Au9In4 with Ag on 11 of 36 Au sites by r²SCAN => relative volume of formation -6.28 %, energy of formation ΔE<sub>f</sub> -0.1686 eV/atom, energy relative to competing phases -0.0019 eV/atom
defect chalcopyrite HgGa<sub>2</sub>Se<sub>4</sub> by r2SCAN+rVV10 => vibrational entropy at 50 K 47.6 J/(mol K), vibrational entropy at 100 K 112.0 J/(mol K), vibrational entropy at 200 K 209.3 J/(mol K), vibrational entropy at 298 K 273.7 J/(mol K), vibrational entropy at 600 K 392.0 J/(mol K), vibrational entropy at 1000 K 480.9 J/(mol K)
La<sub>2</sub>Y [R-3m] by r²SCAN => energy above the convex hull 47 meV per atom, E<sub>coh</sub> 3.95 eV atom⁻¹, bare electronic specific heat coefficient γ 8.31 mJ/(mol K²), calculated density 5.54 g/cm³
RhNiSi<sub>4</sub> [R-3m] by GGA-PBEsol => lowest q = 0 optical phonon frequency ν<sub>opt</sub> (minus sign if imaginary) 82.71 1/cm, linear CTE α<sub>avg</sub> (300 K) 8.585 ×10⁻⁶ K⁻¹, Gruneisen gamma at 300 K 1.674, C<sub>p</sub> at 300 K 132.48 J/(mol K), standard entropy at 298.15 K 144.78 J/(mol K)
Fe10GaB3 [Fm-3m] by r²SCAN => energy above the convex hull 103 meV per atom, E<sub>coh</sub> 4.95 eV atom⁻¹, D(E<sub>F</sub>) 0.41 per eV per atom, bare electronic specific heat coefficient γ 13.7 mJ/(mol K²), calculated density 7.29 g/cm³
NbFeRh<sub>2</sub> [P4/mmm] by r²SCAN => energy above the convex hull 9 meV per atom, E<sub>coh</sub> 5.89 eV atom⁻¹, D(E<sub>F</sub>) 0.50 per eV per atom, bare electronic specific heat coefficient γ 4.68 mJ/(mol K²), calculated density 10.33 g/cm³
TaNi9Sn2 [P4/mmm] by r²SCAN => energy above the convex hull 0.0 meV per atom, E<sub>coh</sub> 4.91 eV atom⁻¹, D(E<sub>F</sub>) 0.32 per eV per atom, bare electronic specific heat coefficient γ 9.0 mJ/(mol K²), calculated density 10.6 g/cm³, formation energy with SOC -0.212 eV atom⁻¹
ScSbSe<sub>3</sub> [R3m] by r2SCAN+rVV10, harmonic => high-to-low edge ratio of the lowest-lying vibrational band gap at the r2SCAN level (1 if no gap opens) 1, zero-point vibrational energy (ZPVE) from the r2SCAN meta-GGA 25.8 meV per atom, entropy of lattice vibrations at 298 K at the r2SCAN level 191.0 J/(mol K)
BaAg<sub>9</sub>Zn<sub>3</sub> [C2/m] by r²SCAN => energy above the convex hull 17 meV per atom, E<sub>coh</sub> 2.58 eV atom⁻¹, D(E<sub>F</sub>) 0.34 per eV per atom, bare electronic specific heat coefficient γ 10.5 mJ/(mol K²), calculated density 8.87 g/cm³
ZnGeN<sub>2</sub> [I-42d] by r²SCAN => constant-volume heat capacity at 50 K 8.8 J/(mol K), constant-volume heat capacity at 100 K 27.6 J/(mol K), constant-volume heat capacity at 200 K 53.6 J/(mol K), constant-volume heat capacity at 298 K 70.4 J/(mol K), constant-volume heat capacity at 600 K 90.0 J/(mol K), constant-volume heat capacity at 1000 K 96.0 J/(mol K)
a-Si:H (24 at.% H, ρ = 2.129 g/cm³) by r2SCAN+rVV10 (remark: a learned potential made the glass) => vibrational entropy (300 K) 2.08 k_B per atom, ZPE 94.2 meV per atom
Ti2CuPd5 [I4/mmm], -2.4% biaxial strain in the (001) plane by PBEsol+DMFT => electronic specific heat coefficient C<sub>el</sub>/T 39.408 mJ/(mol K²)
Cu<sub>5</sub>ZnSi [Cmcm] by r²SCAN => energy above the convex hull 62 meV per atom, E<sub>coh</sub> 3.69 eV atom⁻¹, D(E<sub>F</sub>) 0.20 per eV per atom, bare electronic specific heat coefficient γ 3.22 mJ/(mol K²), calculated density 7.90 g/cm³
La<sub>3</sub>YIn<sub>12</sub> [P4/mmm] by r²SCAN => energy above the convex hull 8 meV per atom, E<sub>coh</sub> 3.37 eV atom⁻¹, D(E<sub>F</sub>) 0.54 per eV per atom, bare electronic specific heat coefficient γ 20.3 mJ/(mol K²), calculated density 7.38 g/cm³
Sc2FeGeSi [C2/m] by r²SCAN => energy above the convex hull 12 meV per atom, E<sub>coh</sub> 4.99 eV atom⁻¹, D(E<sub>F</sub>) 0.43 per eV per atom, bare electronic specific heat coefficient γ 5.05 mJ/(mol K²), calculated density 4.86 g/cm³
Sc<sub>4</sub>Zn<sub>3</sub>In [R-3m] by r²SCAN => energy above the convex hull 9 meV per atom, E<sub>coh</sub> 3.30 eV atom⁻¹, D(E<sub>F</sub>) 0.80 per eV per atom, bare electronic specific heat coefficient γ 15.12 mJ/(mol K²), calculated density 5.23 g/cm³
LiNi<sub>2</sub>P<sub>2</sub> [I4/mmm] by r²SCAN => energy above the convex hull 0.0 meV per atom, E<sub>coh</sub> 4.18 eV atom⁻¹, D(E<sub>F</sub>) 0.48 per eV per atom, bare electronic specific heat coefficient γ 5.65 mJ/(mol K²), calculated density 4.85 g/cm³
Hf3Zr2VN6 [P3m1] by PBEsol+DMFT => electronic specific heat coefficient C<sub>el</sub>/T 24.22 mJ/(mol K²)
cubic AgNi₃N [Pm3̄m], +3% biaxial strain in the (001) plane, other dimensions held by PBEsol+DMFT => electronic specific heat coefficient C<sub>el</sub>/T 38.700 mJ/(mol K²)
AgHgBeInTe<sub>4</sub> [I-4] by r2SCAN, harmonic, at constant volume => harmonic vibrational heat capacity at 298 K calculated with r2SCAN 189.6 J/(mol K)
Ba2Pd12As7 [P-3] by r²SCAN => energy above the convex hull 35 meV per atom, E<sub>coh</sub> 4.09 eV atom⁻¹, D(E<sub>F</sub>) 0.58 per eV per atom, bare electronic specific heat coefficient γ 29.0 mJ/(mol K²), calculated density 9.11 g/cm³
CuGaTe<sub>2</sub> [R3m] by r2SCAN+rVV10 => constant-volume heat capacity at 50 K 42.4 J/(mol K), constant-volume heat capacity at 100 K 74.0 J/(mol K), constant-volume heat capacity at 200 K 91.6 J/(mol K), constant-volume heat capacity at 298 K 96.0 J/(mol K), constant-volume heat capacity at 600 K 98.8 J/(mol K), constant-volume heat capacity at 1000 K 99.6 J/(mol K)
Rb<sub>4</sub>NaMg<sub>3</sub>F<sub>12</sub> [Im-3m] by r²SCAN => energy above the convex hull 25 meV per atom, E<sub>coh</sub> 4.22 eV atom⁻¹, D(E<sub>F</sub>) 0.66 per eV per atom, bare electronic specific heat coefficient γ 31.0 mJ/(mol K²), calculated density 3.88 g/cm³
CuMnHfSe<sub>4</sub> [Imma] by r²SCAN => vibrational entropy at 50 K 37.8 J/(mol K), vibrational entropy at 100 K 104.3 J/(mol K), vibrational entropy at 200 K 205.1 J/(mol K), vibrational entropy at 298 K 270.2 J/(mol K), vibrational entropy at 600 K 389.9 J/(mol K), vibrational entropy at 1000 K 478.1 J/(mol K)